Calculated properties

formula & symmetry & method & calculated E_g [eV] \\
\hline
calcium yttrium oxide Ca3YO4 & I4/mmm, no. 139 & DFT-HSE06 & 0.0 \\